First-principles data

When FrNpBr6 (space group R-3m) is calculated with r2SCAN+rVV10, the density is 5.19 g/cm³.
When AlNi2BiO6 (space group #29) is calculated with r2SCAN+U+rVV10, the density is 7.33 g/cm³.
We ran r2SCAN on SrCuPtSn2 (space group I-4m2) and found that its density is 8.321 g/cm³, its mean distance to the nearest neighbour is 2.822 Å, its lattice constant a is 4.617 Å, its lattice constant c is 10.93 Å and its mean distance from the Sn site to its 5 nearest neighbours is 2.693 Å.
When NaBa8Cu3As7O32S (space group #6) is calculated with r2SCAN+U, the density is 4.38 g/cm³ and the energy above competing phases is 30 meV/atom.
We ran r2SCAN+rVV10 on CeSI (space group Pbca) and found that its density is 5.36 g/cm³. Experimentally, it has a density of 5.36 g/cm³ (α, X-ray density).
When Bi4In3Tl (space group #215) (no spin) is calculated with r2SCAN+rVV10, the density is 8.78 g/cm³, the cohesive energy is 2.52 eV/atom and the states at Fermi level is 0.544 per eV per atom.
When BiBaSe3 (space group #19) is calculated with r2SCAN+rVV10, the density is 6.40 g/cm³.
We ran r2SCAN on BiSc4S2 (space group #63) and found that its density is 5.15 g/cm³, its energy above competing phases is 9 meV/atom, its cohesive energy is 4.96 eV/atom and its states at Fermi level is 0.38 per eV per atom.
We ran r2SCAN+rVV10 on SnZnAg2S3 (space group #6) and found that its density is 5.77 g/cm³, its energy above competing phases is 51 meV/atom, its cohesive energy is 3.41 eV/atom and its states at Fermi level is 0.12 per eV per atom.
We ran PBEsol on K2P2SO5 (space group #44) and found that its density is 1.832 g/cm³, its mean distance to the nearest neighbour is 1.840 Å and its lattice constant a is 6.081 Å.
When Sr2NiGa5Si (space group Cmcm) is calculated with r2SCAN, the density is 5.61 g/cm³, the energy above competing phases is 43 meV/atom, the cohesive energy is 3.51 eV/atom and the states at Fermi level is 0.39 per eV per atom.
When Hf2SiO6 (space group #2) is calculated with r2SCAN, the density is 8.01 g/cm³, the energy above competing phases is 43 meV/atom and the cohesive energy is 7.35 eV/atom.